Crystal, Space group, Functional, Remark, "E_mix (ref. CdTe and HgTe, both F-43m) [meV/atom]"
CdHgTe₂, "P-4m2, tetragonal", SCAN, doubtful: it includes the strain energy of another functional's geometry, 6.758